First-principles data

CaPtO3 (Cmcm), (001) surface, ending in O over Pt, from the bulk band edges | HSE06 | surface ionization energy 7.50 eV
LaCuO3 (R-3c), neutral antisite lanthanum on the copper sublattice, 40-atom simulation cell, with respect to the elemental phases | r2SCAN | E_f -3.13 eV
V3Te2Se4 (P3m1) | r2SCAN+rVV10 | enthalpy of formation -0.67 eV/atom
(H3O)TcO4 (P1) | r2SCAN+rVV10 shifted to the HSE06 gap | direct absorption edge (α = 1 μm⁻¹) 4.72 eV | computed E_onset − E_g 0.08 eV | direct absorption edge (α = 10 μm⁻¹) 4.88 eV | direct optical absorption coefficient α at λ = 589 nm 0.00 per μm | ideal solar cell efficiency η (thickness L = 0.5 μm, direct absorption) 0.0 %
Na2Li2RhO4 (C2/m) | HISS | highest spin moment of any atom 0.693 Bohr magnetons
γ-tellurium dioxide (P212121), copper interstitial | r2SCAN with HSE06 band edges | zero-phonon line for electron capture in charge state +2 2.72 eV | relaxation energy E_rel (electron capture, initial charge +2) 1.13 eV | emission peak energy for radiative electron capture in charge state +2 1.59 eV | emission linewidth at 300 K for electron capture by the +2 charge state 0.62 eV
MgGaAlSiN4 (I-4) | r2SCAN+rVV10 | ρ 3.99 g cm⁻³ | E_hull (compound itself excluded from the hull) 34 meV atom⁻¹ | E_coh per atom 5.35 eV/atom
Si0.89Zr0.11O1.455N0.364 glass | r2SCAN+rVV10 (remark: a learned potential made the glass) | harmonic c_V at 500 K 0.876 J g⁻¹ K⁻¹ | harmonic c_V at 600 K 0.933 J g⁻¹ K⁻¹
Sc2Ir2B (Pmc21) | r2SCAN | ρ 11.18 g cm⁻³ | E_hull (compound itself excluded from the hull) 85 meV atom⁻¹ | E_coh per atom 6.64 eV/atom | N(E_F) 0.24 per eV per atom
cubic struvite analogue CsMgAsO4·6H2O, hole-type charge carriers | r2SCAN+SOC (remark: The holes are so heavy that they may hop rather than move in bands, which the calculation assumes) | absolute Seebeck coefficient S(T = 600 K) at doping level N = 1e+18 cm⁻³ 826 μV/K | absolute Seebeck coefficient S(T = 600 K) at doping level N = 1e+19 cm⁻³ 628 μV/K | absolute Seebeck coefficient S(T = 600 K) at doping level N = 1e+20 cm⁻³ 429 μV/K | absolute Seebeck coefficient S(T = 600 K) at doping level N = 1e+21 cm⁻³ 229 μV/K
CaIn2S3O (Cm) | DD-r2SCANH | computed VBM–CBM gap 3.15 eV
C2H8FN4O4P (Cc), -1% uniaxial strain along [001] | r2SCAN+rVV10 | computed VBM–CBM gap 5.55 eV